At the r2SCAN+rVV10 level, CsNaTcBr6 (P-31c) shows a field gradient Vzz (Cs) of -5.08 ×10²¹ V/m², a field gradient's asymmetry (Cs) of 0.00, a quadrupole coupling size (Cs) of 0.421 MHz, a highest NQR line (Cs) of 0.090 MHz, a field gradient Vzz (Na) of 0.31 ×10²¹ V/m² and a field gradient's asymmetry (Na) of 0.01.
According to r2SCAN+rVV10, C7H7ClN4O (P-1, no. 2) has a volume of 10.1 Å³/atom.
According to DFT (r2SCAN), Au4TaZn5 (P4/mmm, no. 123) has a computed band gap with spin-orbit coupling of 0.00 eV.
According to r2SCAN with HSE06 band edges, the H_i defect in orthorhombic calcium bismuth tantalate (at the chemical potential limit most favorable to the defect) has a formation energy with Fermi level at valence band top (charge +1) of -1.91 eV and a formation energy with Fermi level at valence band top (charge -1) of 5.32 eV.
At the DFT (PBEsol) level, HfZnGa (P-6m2) shows a shear modulus of 85 GPa and a Young's modulus of 210 GPa.
According to DFT (r2SCAN), As_Si–S_C in 4H-silicon carbide has a lowest energy found relative to the nearest pair (charge +3, 3.61 Å apart) of -0.73 eV and a lowest energy found relative to the nearest pair (charge +3, 3.62 Å apart) of -0.73 eV.
At the r2SCAN with HSE06 band edges level, the N_O defect in BiO3Sr (P2_1/c, no. 14) (4e (0.23, 0.69, 0.45), μ_i from equilibrium with the host's decomposition phases) (remark: further charges may be stable) shows a formation energy with Fermi level at valence band top (charge +1) of 4.17 eV and a formation energy with Fermi level at valence band top (charge -1) of 5.47 eV.
According to r2SCAN+rVV10, Au2SrTe2 (P-3m1, no. 164) has a rms displacement along one axis at 298 K (Sr) of 0.114 Å, a rms displacement along one axis at 298 K (Au) of 0.144 Å and a rms displacement along one axis at 298 K (Te) of 0.128 Å.
According to r2SCAN+rVV10, Rb2GdYTe4 (P-3m1) has an electrons per atom (filled shells, Rb 4p) of 6.0, a band centre from the valence band top (filled shells, Rb 4p) of -11.15 eV, an electrons per atom (filled shells, Gd 5d) of 1.8, an electrons per atom (filled shells, Gd 4f) of 7.1, a band centre from the valence band top (filled shells, Gd 4f) of -5.02 eV and an electrons per atom (filled shells, Y 4d) of 1.8.
At the DFT (r2SCAN) level, iridium triantimonide (IrSb3) (Im-3, no. 204) shows a band edge's slope at 300 K (conduction edge at a fixed lattice) of -0.08 meV/K, a band edge's zero point shift (conduction edge at a fixed lattice) of -11 meV and a band edge's shift at 300 K (conduction edge at a fixed lattice) of -28 meV.
At the DFT (r2SCAN) level, CGe3Sn2(100) surface (Imm2, no. 44) (film thickness 3.9 Å) shows a mean distance to the nearest neighbour of 2.136 Å, a distance between the film's outermost nuclei of 3.181 Å and a shortest distance between two atoms of 1.889 Å.
According to DFT (r2SCAN), YPdBC (P4/nmm) has a volume of 13.6 Å³/atom.